Simulation summary

When hole transport in F₄PbPd (space group I4/mcm, #140) is calculated with r2SCAN with spin–orbit coupling (remark: The undoped crystal's own electrons and holes change the coefficient by 10 μV/K or more up to 10¹⁹ per cm³ at 900 K, and the second set's often at heavier doping and lower temperature too. Those values, of which some even have their sign reversed, hang on the gap, and on giving electrons and holes the same relaxation time. r2SCAN usually makes a gap too narrow. HSE06 gives these bands a gap of 2.87 eV; The holes are so heavy that they may hop rather than move in bands, which the calculation assumes), the thermopower at 600 K for a doping level of 1e+18 cm⁻³ is 833 μV K⁻¹, the thermopower at 600 K for a doping level of 1e+19 cm⁻³ is 634 μV K⁻¹, the thermopower at 600 K for a doping level of 1e+20 cm⁻³ is 437 μV K⁻¹ and the thermopower at 600 K for a doping level of 1e+21 cm⁻³ is 245 μV K⁻¹.
When electrons in Ga3AsS3 (space group Cm) is calculated with r2SCAN with spin–orbit coupling, the thermopower at 600 K for a doping level of 1e+18 cm⁻³ is -419 μV K⁻¹, the thermopower at 600 K for a doping level of 1e+19 cm⁻³ is -238 μV K⁻¹ and the thermopower at 600 K for a doping level of 1e+20 cm⁻³ is -116 μV K⁻¹.
We ran r2SCAN with spin–orbit coupling on hole transport in CuIn₅S₄Se₄ (space group P-42m, #111) (remark: The undoped crystal's own electrons and holes change the coefficient by 10 μV/K or more up to 10¹⁹ per cm³ at 600 K and up to 10²⁰ at 900 K, and the second set's often at heavier doping and lower temperature too. Those values, of which some even have their sign reversed, hang on the gap, and on giving electrons and holes the same relaxation time. r2SCAN usually makes a gap too narrow. HSE06 gives these bands a gap of 1.34 eV; The holes are so heavy that they may hop rather than move in bands, which the calculation assumes) and found that its thermopower at 600 K for a doping level of 1e+19 cm⁻³ is 591 μV K⁻¹, its thermopower at 600 K for a doping level of 1e+20 cm⁻³ is 424 μV K⁻¹ and its thermopower at 600 K for a doping level of 1e+21 cm⁻³ is 226 μV K⁻¹.
We ran r2SCAN with spin–orbit coupling on electron transport in LiNbO3-type GeO₃Zn (space group R3c, #161) and found that its thermopower at 600 K for a doping level of 1e+18 cm⁻³ is -410 μV K⁻¹, its thermopower at 600 K for a doping level of 1e+19 cm⁻³ is -219 μV K⁻¹ and its thermopower at 600 K for a doping level of 1e+20 cm⁻³ is -74 μV K⁻¹.
We ran r2SCAN with spin–orbit coupling on electron transport in C₁₆H₂₄AgKN₄O₁₂ (space group I4/m, #87) (remark: The electrons are so heavy that they may hop rather than move in bands, which the calculation assumes) and found that its thermopower at 600 K for a doping level of 1e+18 cm⁻³ is -708 μV K⁻¹, its thermopower at 600 K for a doping level of 1e+19 cm⁻³ is -510 μV K⁻¹, its thermopower at 600 K for a doping level of 1e+20 cm⁻³ is -309 μV K⁻¹ and its thermopower at 600 K for a doping level of 1e+21 cm⁻³ is -87 μV K⁻¹.
When hole transport in BiIrZr (space group F-43m, #216) is calculated with r2SCAN with spin–orbit coupling (remark: The undoped crystal's own electrons and holes change the coefficient by 10 μV/K or more up to 10¹⁸ per cm³ at 600 K and up to 10¹⁹ at 900 K, and the second set's often at heavier doping and lower temperature too. Those values, of which some even have their sign reversed, hang on the gap, and on giving electrons and holes the same relaxation time. HSE06 gives these bands a gap of 0.77 eV), the thermopower at 600 K for a doping level of 1e+18 cm⁻³ is 375 μV K⁻¹, the thermopower at 600 K for a doping level of 1e+19 cm⁻³ is 395 μV K⁻¹, the thermopower at 600 K for a doping level of 1e+20 cm⁻³ is 215 μV K⁻¹ and the thermopower at 600 K for a doping level of 1e+21 cm⁻³ is 108 μV K⁻¹.
We ran HSE06 with spin–orbit coupling on electron transport in O₃SeSr (space group Pnma, #62) and found that its thermopower at 600 K for a doping level of 1e+18 cm⁻³ is -762 μV K⁻¹, its thermopower at 600 K for a doping level of 1e+19 cm⁻³ is -564 μV K⁻¹, its thermopower at 600 K for a doping level of 1e+20 cm⁻³ is -365 μV K⁻¹ and its thermopower at 600 K for a doping level of 1e+21 cm⁻³ is -164 μV K⁻¹.
When electron transport in Au₂BaO₁₆S₄ (space group C2/m, #12) is calculated with r2SCAN with spin–orbit coupling (remark: The electrons are so heavy that they may hop rather than move in bands, which the calculation assumes), the thermopower at 600 K for a doping level of 1e+18 cm⁻³ is -793 μV K⁻¹, the thermopower at 600 K for a doping level of 1e+19 cm⁻³ is -594 μV K⁻¹, the thermopower at 600 K for a doping level of 1e+20 cm⁻³ is -396 μV K⁻¹ and the thermopower at 600 K for a doping level of 1e+21 cm⁻³ is -196 μV K⁻¹.
We ran r2SCAN with spin–orbit coupling on electron transport in HP-B₃KO₅ and found that its thermopower at 600 K for a doping level of 1e+18 cm⁻³ is -528 μV K⁻¹, its thermopower at 600 K for a doping level of 1e+19 cm⁻³ is -331 μV K⁻¹ and its thermopower at 600 K for a doping level of 1e+20 cm⁻³ is -151 μV K⁻¹.
When electrons in Sc3GaO6 (space group R-3) is calculated with HSE06 with spin–orbit coupling, the thermopower at 600 K for a doping level of 1e+18 cm⁻³ is -784 μV K⁻¹, the thermopower at 600 K for a doping level of 1e+19 cm⁻³ is -586 μV K⁻¹, the thermopower at 600 K for a doping level of 1e+20 cm⁻³ is -388 μV K⁻¹ and the thermopower at 600 K for a doping level of 1e+21 cm⁻³ is -192 μV K⁻¹.
When electrons in Mg3V2O8 (space group R-3m) is calculated with HSE06 with spin–orbit coupling (remark: The electrons are so heavy that they may hop rather than move in bands, which the calculation assumes), the thermopower at 600 K for a doping level of 1e+18 cm⁻³ is -875 μV K⁻¹, the thermopower at 600 K for a doping level of 1e+19 cm⁻³ is -676 μV K⁻¹, the thermopower at 600 K for a doping level of 1e+20 cm⁻³ is -478 μV K⁻¹ and the thermopower at 600 K for a doping level of 1e+21 cm⁻³ is -279 μV K⁻¹.
We ran r2SCAN with spin–orbit coupling on electrons in LaYO2Se (space group P21/m) and found that its thermopower at 600 K for a doping level of 1e+18 cm⁻³ is -647 μV K⁻¹, its thermopower at 600 K for a doping level of 1e+19 cm⁻³ is -449 μV K⁻¹, its thermopower at 600 K for a doping level of 1e+20 cm⁻³ is -257 μV K⁻¹ and its thermopower at 600 K for a doping level of 1e+21 cm⁻³ is -106 μV K⁻¹.
We ran r2SCAN with spin–orbit coupling on hole transport in F₈Ge₂Zr (space group C2/m, #12) and found that its thermopower at 600 K for a doping level of 1e+18 cm⁻³ is 778 μV K⁻¹, its thermopower at 600 K for a doping level of 1e+19 cm⁻³ is 580 μV K⁻¹, its thermopower at 600 K for a doping level of 1e+20 cm⁻³ is 382 μV K⁻¹ and its thermopower at 600 K for a doping level of 1e+21 cm⁻³ is 186 μV K⁻¹.
We ran HSE06 with spin–orbit coupling on electron transport in AuCuSe₄ (space group P2₁/m, #11) and found that its thermopower at 600 K for a doping level of 1e+18 cm⁻³ is -438 μV K⁻¹, its thermopower at 600 K for a doping level of 1e+19 cm⁻³ is -280 μV K⁻¹, its thermopower at 600 K for a doping level of 1e+20 cm⁻³ is -116 μV K⁻¹ and its thermopower at 600 K for a doping level of 1e+21 cm⁻³ is -54 μV K⁻¹.
When electron transport in CsF₄IO (space group Pnma, #62) is calculated with r2SCAN with spin–orbit coupling (remark: The electrons are so heavy that they may hop rather than move in bands, which the calculation assumes), the thermopower at 600 K for a doping level of 1e+18 cm⁻³ is -763 μV K⁻¹, the thermopower at 600 K for a doping level of 1e+19 cm⁻³ is -565 μV K⁻¹, the thermopower at 600 K for a doping level of 1e+20 cm⁻³ is -366 μV K⁻¹ and the thermopower at 600 K for a doping level of 1e+21 cm⁻³ is -164 μV K⁻¹.
When hole transport in trigonal F₆Li₂Zr is calculated with r2SCAN with spin–orbit coupling (remark: The holes are so heavy that they may hop rather than move in bands, which the calculation assumes), the thermopower at 600 K for a doping level of 1e+18 cm⁻³ is 957 μV K⁻¹, the thermopower at 600 K for a doping level of 1e+19 cm⁻³ is 759 μV K⁻¹, the thermopower at 600 K for a doping level of 1e+20 cm⁻³ is 561 μV K⁻¹ and the thermopower at 600 K for a doping level of 1e+21 cm⁻³ is 363 μV K⁻¹.
We ran HSE06 with spin–orbit coupling on electron transport in cubic TeZn and found that its thermopower at 600 K for a doping level of 1e+18 cm⁻³ is -321 μV K⁻¹, its thermopower at 600 K for a doping level of 1e+19 cm⁻³ is -151 μV K⁻¹ and its thermopower at 600 K for a doping level of 1e+20 cm⁻³ is -124 μV K⁻¹.
We ran r2SCAN with spin–orbit coupling on hole transport in AsAuS (space group Pca2₁, #29) (remark: The undoped crystal's own electrons and holes change the coefficient by 10 μV/K or more up to 10¹⁸ per cm³ at 600 K and up to 10¹⁹ at 900 K, and the second set's often at heavier doping and lower temperature too. Those values hang on the gap, and on giving electrons and holes the same relaxation time. r2SCAN usually makes a gap too narrow. HSE06 gives these bands a gap of 0.84 eV) and found that its thermopower at 600 K for a doping level of 1e+18 cm⁻³ is 386 μV K⁻¹, its thermopower at 600 K for a doping level of 1e+19 cm⁻³ is 439 μV K⁻¹, its thermopower at 600 K for a doping level of 1e+20 cm⁻³ is 250 μV K⁻¹ and its thermopower at 600 K for a doping level of 1e+21 cm⁻³ is 80 μV K⁻¹.
When hole transport in ordered ZnTe₀.₅S₀.₅ (space group P-4m2, #115) is calculated with r2SCAN with spin–orbit coupling, the thermopower at 600 K for a doping level of 1e+18 cm⁻³ is 516 μV K⁻¹, the thermopower at 600 K for a doping level of 1e+19 cm⁻³ is 326 μV K⁻¹, the thermopower at 600 K for a doping level of 1e+20 cm⁻³ is 183 μV K⁻¹ and the thermopower at 600 K for a doping level of 1e+21 cm⁻³ is 110 μV K⁻¹.
We ran r2SCAN with spin–orbit coupling on electron transport in Ba₂NbO₆Tb (space group I4/m, #87) and found that its thermopower at 600 K for a doping level of 1e+18 cm⁻³ is -730 μV K⁻¹, its thermopower at 600 K for a doping level of 1e+19 cm⁻³ is -531 μV K⁻¹, its thermopower at 600 K for a doping level of 1e+20 cm⁻³ is -334 μV K⁻¹ and its thermopower at 600 K for a doping level of 1e+21 cm⁻³ is -144 μV K⁻¹.
When electron transport in BeHg₄Se₅ (space group I-4, #82) is calculated with r2SCAN with spin–orbit coupling (remark: The undoped crystal's own electrons and holes change the coefficient by 10 μV/K or more up to 10¹⁸ per cm³ at 600 K and up to 10¹⁹ at 900 K, and the second set's often at heavier doping and lower temperature too. Those values hang on the gap, and on giving electrons and holes the same relaxation time. r2SCAN usually makes a gap too narrow. HSE06 gives these bands a gap of 0.50 eV), the thermopower at 600 K for a doping level of 1e+18 cm⁻³ is -101 μV K⁻¹ and the thermopower at 600 K for a doping level of 1e+19 cm⁻³ is -81 μV K⁻¹.
We ran r2SCAN with spin–orbit coupling on electron transport in ordered Sr₀.₅Ca₀.₅SnTe₂ (space group P2/m, #10) and found that its thermopower at 600 K for a doping level of 1e+18 cm⁻³ is -496 μV K⁻¹, its thermopower at 600 K for a doping level of 1e+19 cm⁻³ is -306 μV K⁻¹, its thermopower at 600 K for a doping level of 1e+20 cm⁻³ is -165 μV K⁻¹ and its thermopower at 600 K for a doping level of 1e+21 cm⁻³ is -85 μV K⁻¹.
When hole transport in F₃Ga₂O₉P₃ (space group P6₃/m, #176) is calculated with HSE06 with spin–orbit coupling (remark: The holes are so heavy that they may hop rather than move in bands, which the calculation assumes), the thermopower at 600 K for a doping level of 1e+18 cm⁻³ is 847 μV K⁻¹, the thermopower at 600 K for a doping level of 1e+19 cm⁻³ is 648 μV K⁻¹, the thermopower at 600 K for a doping level of 1e+20 cm⁻³ is 450 μV K⁻¹ and the thermopower at 600 K for a doping level of 1e+21 cm⁻³ is 252 μV K⁻¹.
When hole transport in AgCl₆Cs₂In double perovskite (space group Fm-3m, #225) is calculated with r2SCAN with spin–orbit coupling, the thermopower at 600 K for a doping level of 1e+18 cm⁻³ is 716 μV K⁻¹, the thermopower at 600 K for a doping level of 1e+19 cm⁻³ is 518 μV K⁻¹, the thermopower at 600 K for a doping level of 1e+20 cm⁻³ is 319 μV K⁻¹ and the thermopower at 600 K for a doping level of 1e+21 cm⁻³ is 122 μV K⁻¹.
When hole transport in AsPSnZn (space group R3m, #160) is calculated with r2SCAN with spin–orbit coupling (remark: The undoped crystal's own electrons and holes change the coefficient by 10 μV/K or more up to 10¹⁹ per cm³ at 600 K and up to 10¹⁹ at 900 K, and the second set's often at heavier doping and lower temperature too. Those values, of which some even have their sign reversed, hang on the gap, and on giving electrons and holes the same relaxation time. r2SCAN usually makes a gap too narrow. HSE06 gives these bands a gap of 0.57 eV), the thermopower at 600 K for a doping level of 1e+18 cm⁻³ is -20 μV K⁻¹, the thermopower at 600 K for a doping level of 1e+19 cm⁻³ is 331 μV K⁻¹, the thermopower at 600 K for a doping level of 1e+20 cm⁻³ is 190 μV K⁻¹ and the thermopower at 600 K for a doping level of 1e+21 cm⁻³ is 58 μV K⁻¹.
When electron transport in thortveitite-type As₂Mg₂O₇ is calculated with r2SCAN with spin–orbit coupling, the thermopower at 600 K for a doping level of 1e+18 cm⁻³ is -474 μV K⁻¹, the thermopower at 600 K for a doping level of 1e+19 cm⁻³ is -279 μV K⁻¹ and the thermopower at 600 K for a doping level of 1e+20 cm⁻³ is -110 μV K⁻¹.
When hole transport in Bi₄Se₇Si (space group P-3m1, #164) is calculated with r2SCAN with spin–orbit coupling (remark: The undoped crystal's own electrons and holes change the coefficient by 10 μV/K or more up to 10¹⁹ per cm³ at 300 K, up to 10²⁰ at 600 K and up to 10²¹ at 900 K, and the second set's often at heavier doping and lower temperature too. Those values, of which some even have their sign reversed, hang on the gap, and on giving electrons and holes the same relaxation time. r2SCAN usually makes a gap too narrow. HSE06 gives these bands a gap of 0.22 eV), the thermopower at 600 K for a doping level of 1e+18 cm⁻³ is -81 μV K⁻¹, the thermopower at 600 K for a doping level of 1e+20 cm⁻³ is 218 μV K⁻¹ and the thermopower at 600 K for a doping level of 1e+21 cm⁻³ is 112 μV K⁻¹.
When electron transport in HoIrSi₃ (space group I4mm, #107) is calculated with HSE06 hybrid DFT, the thermopower at 600 K for a doping level of 1e+18 cm⁻³ is 3 μV K⁻¹, the thermopower at 600 K for a doping level of 1e+19 cm⁻³ is 3 μV K⁻¹, the thermopower at 600 K for a doping level of 1e+20 cm⁻³ is 3 μV K⁻¹ and the thermopower at 600 K for a doping level of 1e+21 cm⁻³ is 3 μV K⁻¹.
When hole transport in Cu₂Se₂TeZr (space group C2/m, #12) is calculated with HSE06 with spin–orbit coupling, the thermopower at 600 K for a doping level of 1e+18 cm⁻³ is 472 μV K⁻¹, the thermopower at 600 K for a doping level of 1e+19 cm⁻³ is 294 μV K⁻¹ and the thermopower at 600 K for a doping level of 1e+20 cm⁻³ is 109 μV K⁻¹.
When electron transport in Bi₆MoO₁₂ (space group R-3, #148) is calculated with HSE06 with spin–orbit coupling, the thermopower at 600 K for a doping level of 1e+18 cm⁻³ is -670 μV K⁻¹, the thermopower at 600 K for a doping level of 1e+19 cm⁻³ is -473 μV K⁻¹, the thermopower at 600 K for a doping level of 1e+20 cm⁻³ is -288 μV K⁻¹ and the thermopower at 600 K for a doping level of 1e+21 cm⁻³ is -136 μV K⁻¹.
When electrons in Bi2WO6 (space group P42/mnm) is calculated with HSE06 with spin–orbit coupling, the thermopower at 600 K for a doping level of 1e+18 cm⁻³ is -576 μV K⁻¹, the thermopower at 600 K for a doping level of 1e+19 cm⁻³ is -379 μV K⁻¹, the thermopower at 600 K for a doping level of 1e+20 cm⁻³ is -193 μV K⁻¹ and the thermopower at 600 K for a doping level of 1e+21 cm⁻³ is -73 μV K⁻¹.
We ran r2SCAN with spin–orbit coupling on electron transport in Ba₄Bi₂O (space group P2₁/m, #11) (remark: The undoped crystal's own electrons and holes change the coefficient by 10 μV/K or more up to 10¹⁹ per cm³ at 900 K, and the second set's often at heavier doping and lower temperature too. Those values hang on the gap, and on giving electrons and holes the same relaxation time. r2SCAN usually makes a gap too narrow. HSE06 gives these bands a gap of 0.61 eV) and found that its thermopower at 600 K for a doping level of 1e+18 cm⁻³ is -506 μV K⁻¹, its thermopower at 600 K for a doping level of 1e+19 cm⁻³ is -322 μV K⁻¹, its thermopower at 600 K for a doping level of 1e+20 cm⁻³ is -162 μV K⁻¹ and its thermopower at 600 K for a doping level of 1e+21 cm⁻³ is -41 μV K⁻¹.